Crystal; Space group; Method; Result
MoAuS2; No. 187; DFT-PBE; volume of the conventional unit cell (Z = 1) 70.60 Å³
ZrSr2O4; No. 55; r2SCAN+rVV10; "volume of the conventional unit cell 207.6 Å³; number of atoms in the cell 14"
MoCrO6; No. 6; PET-OMAD-S+D3(BJ) (machine-learned potential); "volume of the conventional unit cell 113.2 Å³; number of atoms in the cell 8"
NiLuSi3; No. 65; revPBE+D3; "volume of the conventional unit cell 301.2 Å³; number of formula units Z 4"
HfCsTe2; No. 160; DFT-HSE06; "volume of the conventional unit cell (hexagonal axes) 408.0 Å³; number of formula units Z 3"
zinc-blende GaSb; F-43m; MS2; volume of the conventional unit cell (8 atoms) 227.9 Å³
CuAgCr2Ti2S8; Imm2; MACE-MPA-0 (machine-learned potential); "volume of the conventional unit cell 523.7 Å³; number of atoms in the cell 28; volume per atom 18.70 Å³"
ThCr2Si2; I4/mmm; DFT-r2SCAN; "volume of the conventional unit cell (Z = 2) 179.6 Å³; volume per atom 17.96 Å³"
Bi24ZrSb7S48; P1; r2SCAN+rVV10; "volume of the conventional unit cell 2051 Å³; number of atoms in the cell 80"
SnZr2Al; No. 139; DFT-PBEsol; "volume of the conventional unit cell 160.6 Å³; number of formula units Z 2"
2H-SiGe; -; DFT-r2SCAN; "volume of the conventional unit cell (4 atoms) 85.56 Å³; volume per atom 21.39 Å³"
Co2GeTe5; No. 194; r2SCAN+rVV10; volume of the conventional unit cell (16 atoms) 378.2 Å³
CdSe; No. 225; DFT-r2SCAN; "volume of the conventional unit cell (Z = 4) 183.7 Å³; volume per atom 22.97 Å³"
Ti2HfAlN4; No. 10; DFT-PBEsol; "volume of the conventional unit cell 77.61 Å³; number of formula units Z 1"
GaSc2YN4; No. 8; SOGGA11; "volume of the conventional unit cell 188.8 Å³; number of atoms in the cell 16"
HfScN2; No. 194; MACE-MPA-0 (machine-learned potential); "volume of the conventional unit cell 93.35 Å³; number of formula units Z 2"